Calculated properties

PdPt2Al (P4/mmm) / r2SCAN / volume of the unit cell (4 atoms): 58.61 Å³
ZrTiN (Pmmn, #59) / r2SCAN / volume of the unit cell (6 atoms): 86.70 Å³
RhIrSe3 (R3c, #161) / r2SCAN+rVV10 / volume of the unit cell (hexagonal axes): 565.2 Å³ / number of formula units Z: 6 / volume per atom: 18.84 Å³
RbKLa2Te4 (C2/m) / MACE-MPA-0 (machine-learned potential) / volume of the unit cell: 656.4 Å³ / number of formula units Z: 2